Simulation summary

We ran r²SCAN on CuAu-ordered InGaP₂ (P4̄m2, tetragonal) and found that its Frohlich mass (hole) is 0.37 m_e and its Frohlich mass (electron) is 0.11 m_e.
When Sr₂SnBi₂(011) (Immm, orthorhombic) is calculated with r²SCAN+rVV10, the surface energy is 0.57 J/m2.
We ran r²SCAN with HSE06 band edges on Dy at the Cu position in tetragonal As1 Cu1 Ga2 Se2 (I-4m2) (under the most favorable growth conditions for the defect) (remark: further charges may be stable) and found that its formation energy with Fermi level in mid gap is 2.21 eV.
We ran r²SCAN on Pd(SeO₃)₂ (P2₁/c, monoclinic) (at 600 K) and found that its median speed (heat carriers along the best direction) is 2.2 km/s and its median lifetime (heat carriers along the best direction) is 9.9 ps.